Computed values

Crystal, Space group, Theory, Result
PdSiSe, Pca2₁, r2SCAN, high-frequency dielectric constant ε∞ 21.63
LiTbW₂O₈, P2, r2SCAN, high-frequency dielectric constant ε∞ 4.10; min. optical phonon freq. (Γ point) 54 cm^-1; highest Γ-point phonon frequency including LO–TO splitting 932 cm^-1; mean polar phonon frequency 76 cm^-1